Simulation summary

Task: estimate the SOGGA result for AlFeCo<sub>7</sub>Ta<sub>3</sub> (space group P3m1).
Answer: density of states within about 0.4 eV of the Fermi energy 1.185 states/eV per atom, spin polarization near E<sub>F</sub> -5.93 % and maximum atom-resolved spin moment 1.080 μB